Simulation summary

Task: estimate the a learned potential, harmonic, at constant volume, on a structure that the potential relaxed and DFT didn't result for BaReO3Cl3 (space group Cm).
Answer: constant-volume heat capacity CV at 298 K (MLIP, harmonic approximation) 167.2 J/(mol K)

Task: estimate the a learned potential, harmonic, at constant volume, on a structure that the potential relaxed and DFT didn't result for Ba2AuCdPb6 (space group Amm2) (element: Ba).
Answer: constant-volume heat capacity CV at 298 K (MLIP, harmonic approximation) 247 J/(mol K)

Q: What does a learned potential, harmonic, at constant volume, on a structure that the potential relaxed and DFT didn't give for BaCdTl3 (space group I4mm) (element: Ba)?
A: The constant-volume heat capacity CV at 298 K (MLIP, harmonic approximation) is 123.5 J/(mol K).

Q: What does a learned potential, harmonic, at constant volume, on a structure that the potential relaxed and DFT didn't give for Cs2KIrCl6 (space group Fm-3m) (element: Cs)?
A: The constant-volume heat capacity CV at 298 K (MLIP, harmonic approximation) is 235 J/(mol K).

Task: estimate the a learned potential, harmonic, at constant volume, on a structure that the potential relaxed and DFT didn't result for AgBr (silver bromide) (space group P6_3/mmc) (element: Ag).
Answer: constant-volume heat capacity CV at 298 K (MLIP, harmonic approximation) 49.2 J/(mol K)
Measurements on AgBr (cubic, Fm-3m) find a heat capacity of 52.38 J/(mol K).

Q: What does a learned potential, harmonic, at constant volume, on a structure that the potential relaxed and DFT didn't give for LiAuTe (space group F-43m) (element: Te)?
A: The constant-volume heat capacity CV at 298 K (MLIP, harmonic approximation) is 71.1 J/(mol K).

Task: estimate the a learned potential, harmonic, at constant volume, on a structure that the potential relaxed and DFT didn't result for SrMg2Sn2 (space group I4/mmm) (element: Sr).
Answer: constant-volume heat capacity CV at 298 K (MLIP, harmonic approximation) 119.0 J/(mol K)

Q: What does a learned potential, harmonic, at constant volume, on a structure that the potential relaxed and DFT didn't give for TiNb2Ge2 (space group P4/mbm) (element: Ge)?
A: The constant-volume heat capacity CV at 298 K (MLIP, harmonic approximation) is 114.0 J/(mol K).

Q: What does a learned potential, harmonic, at constant volume, on a structure that the potential relaxed and DFT didn't give for In5Sb (space group C2/m)?
A: The constant-volume heat capacity CV at 298 K (MLIP, harmonic approximation) is 147.6 J/(mol K).

Q: What does a learned potential, harmonic, at constant volume, on a structure that the potential relaxed and DFT didn't give for Ni6Ge2Si (space group P-62m)?
A: The constant-volume heat capacity CV at 298 K (MLIP, harmonic approximation) is 203.4 J/(mol K).

Task: estimate the PET-OMat, harmonic, at constant volume, on a structure that the potential relaxed and DFT didn't result for TiTaH3 (space group P4/nmm) (element: H).
Answer: constant-volume heat capacity CV at 298 K (MLIP, harmonic approximation) 54.5 J/(mol K)

Q: What does a learned potential, harmonic, at constant volume, on a structure that the potential relaxed and DFT didn't give for Cr(SO4)F (space group C2/c)?
A: The constant-volume heat capacity CV at 298 K (MLIP, harmonic approximation) is 112.0 J/(mol K).